triclinic Bi$_{4}$O$_{7}$ (P-1) by HSE06 -> conventional cell volume 345.0 Å³, number of atoms in the cell 22, volume per atom 15.68 Å³
trigonal AlSeCl (P3m1) by rVV10 -> conventional cell volume 78.74 Å³, number of atoms in the cell 3
monoclinic Ag$_{2}$ZnSnSeTe$_{3}$ (Cm) by r2SCAN -> conventional cell volume (Z = 2) 489.9 Å³
rhombohedral GeSi$_{4}$C$_{5}$ (R3m) by SevenNet-l3i5 (machine-learned potential) -> conventional cell volume (hexagonal axes) 343.1 Å³, number of formula units Z 3
cubic ZnWO$_{4}$ (F-43m) by PBEsol -> conventional cell volume 621.4 Å³, number of formula units Z 4, volume per atom 25.89 Å³
rhombohedral WCo$_{3}$Si$_{4}$ (R3) by GFN1-xTB (tight binding) -> conventional cell volume (hexagonal axes, 24 atoms) 311.9 Å³
Li2PbGeS3Se (Cm) by MACE-MPA-0 (machine-learned potential) -> conventional cell volume (16 atoms) 357.1 Å³
CaAuAs (P-62m) by r2SCAN -> conventional cell volume 189.5 Å³, number of formula units Z 3
rhombohedral Al$_{5}$SiP$_{4}$ (R3m) by r2SCAN -> conventional cell volume (hexagonal axes) 630.9 Å³, number of formula units Z 3, volume per atom 21.03 Å³
cubic Co$_{3}$GaC (Pm-3m) by r2SCAN+rVV10 -> conventional cell volume 50.07 Å³, number of formula units Z 1
tetragonal Zr$_{2}$Sn (I4/mcm) by PBEsol -> conventional cell volume (Z = 4) 266.7 Å³
tetragonal CdSnSeTe (P4/mmm) by PBEsol -> conventional cell volume (4 atoms) 105.8 Å³
RuAl5 (R-3c) by PET-OMat-S (machine-learned potential) -> conventional cell volume (hexagonal axes, 36 atoms) 541.7 Å³
LuTaW4 (F-43m) by r2SCAN -> conventional cell volume (24 atoms) 435.1 Å³
P3BrCl14 (I4/m) by r2SCAN+rVV10 -> conventional cell volume 906.1 Å³, number of formula units Z 2
luzonite-type InGa$_{3}$P$_{4}$ by GFN1-xTB (tight binding) -> conventional cell volume (8 atoms) 185.0 Å³, volume per atom 23.12 Å³